Computed values

[r²SCAN] Li₃Y₂AlS₆ (C2/m, monoclinic): hole mass 3° off the ab-plane normal = 0.65 m0, b-axis hole mass m_h,b = 1.6 m0, hole effective mass at 3 degrees from the crystallographic a direction = 2.1 m0
[r²SCAN] K₃PaNb₂O₉ (P3̄m1, trigonal): basal-plane hole effective mass = 2.1 m0, c-axis hole effective mass = 2.1 m0
[r²SCAN] BaSrB₂O₅ (P2₁/c, monoclinic): hole mass 16° off the ab-plane normal = 8.3 m0, b-axis hole mass m_h,b = 9.9 m0, hole effective mass at 16 degrees from the crystallographic a direction = 22 m0
[r²SCAN+U+rVV10] SrMn₂Cl₆ (P3̄1m, trigonal): basal-plane hole effective mass = 2.5 m0
[r²SCAN+rVV10] cyclooctasulfur oxide (Pca2₁, orthorhombic): c-axis hole effective mass = 2.9 m0, b-axis hole mass m_h,b = 5.0 m0, m_h* (∥ a) = 5.9 m0
[r²SCAN] BiNb₃(PO₄)₆ (R3, rhombohedral): basal-plane hole effective mass = 19 m0, c-axis hole effective mass = 23 m0
[r²SCAN] Ca₇SnN₆ (Ibam, orthorhombic): m_h* (∥ a) = 2.2 m0, c-axis hole effective mass = 2.8 m0, b-axis hole mass m_h,b = 19 m0
[r²SCAN] AgGaS2 (Pmn21): m_h* (∥ a) = 0.38 m0, c-axis hole effective mass = 1.9 m0, b-axis hole mass m_h,b = 2.8 m0
[r²SCAN] Rb₂K₃AtO₆ (C2/m, monoclinic): hole effective mass at 12° from [101̄] = 5.3 m0, hole effective mass at 12° from [101] = 16 m0, b-axis hole mass m_h,b = 47 m0
[r²SCAN+rVV10] Ba₂SeF₂ (Fddd, orthorhombic): b-axis hole mass m_h,b = 0.66 m0, m_h* (∥ a) = 1.3 m0, c-axis hole effective mass = 5.3 m0
[r²SCAN] HoAsO4 (I41/amd): basal-plane hole effective mass = 2.5 m0, c-axis hole effective mass = 6.1 m0
[r²SCAN+rVV10] Sr₂CaS₃ (Immm, orthorhombic): b-axis hole mass m_h,b = 0.85 m0, m_h* (∥ a) = 0.94 m0, c-axis hole effective mass = 0.96 m0
[r²SCAN+rVV10] K2NpPu2S6 (C2/m): b-axis hole mass m_h,b = 31 m0, m_h* (∥ a) = 33 m0
[r²SCAN] Sr₂Al₆O₁₁ (Pnnm, orthorhombic): m_h* (∥ a) = 4.6 m0, c-axis hole effective mass = 49 m0
[r²SCAN+U+rVV10] FrMnCl₃ (P6₃/mmc, hexagonal): basal-plane hole effective mass = 6.5 m0
[r²SCAN+rVV10] Rb₂Na₂GeS₄ (C2/c, monoclinic): hole effective mass at 2° from [101] = 1.4 m0, hole effective mass at 9° from [101̄] = 3.4 m0, b-axis hole mass m_h,b = 9.1 m0